rhombohedral gadolinia (Gd2O3) (R-3c) / PET-OMat-S (machine-learned potential) / volume of the conventional unit cell (hexagonal axes, 30 atoms): 466.7 Å³ / volume per atom: 15.56 Å³
PdCd (Pm-3m) / DFT-r2SCAN / volume of the conventional unit cell (2 atoms): 33.93 Å³
chalcopyrite copper aluminum diselenide (I-42d) / r²SCAN+D3 / volume of the conventional unit cell (16 atoms): 340.2 Å³ / volume per atom: 21.26 Å³
cubic VGe (P2_13) / optB88-vdW / volume of the conventional unit cell (Z = 4): 118.3 Å³
SnGe (Pmma) / DFT-PBEsol / volume of the conventional unit cell: 114.1 Å³ / number of formula units Z: 2
rhombohedral Rb3TaTe3Se (R3m) / r²SCAN+rVV10 / volume of the conventional unit cell (hexagonal axes, Z = 3): 972.2 Å³
orthorhombic NiCu3 (Pmmn) / DFT-r2SCAN / volume of the conventional unit cell: 89.18 Å³ / number of formula units Z: 2 / volume per atom: 11.15 Å³
tetragonal ZrGeSb (P4/nmm) / DFT-PBEsol / volume of the conventional unit cell (6 atoms): 123.4 Å³ / volume per atom: 20.57 Å³
trigonal NiCuSn (P3m1) / DFT (LDA) / volume of the conventional unit cell: 44.50 Å³ / number of atoms in the cell: 3
tetragonal Nb5Sn3 (I4/mcm) / PET-OMAD-S (machine-learned potential) / volume of the conventional unit cell: 608.9 Å³ / number of atoms in the cell: 32
rhombohedral CuSnAs (R-3m) / r²SCAN+rVV10 / volume of the conventional unit cell (hexagonal axes): 368.2 Å³ / number of atoms in the cell: 18 / volume per atom: 20.46 Å³
orthorhombic BaMg2Au (Cmcm) / DFT-HSE06 / volume of the conventional unit cell: 459.5 Å³ / number of formula units Z: 4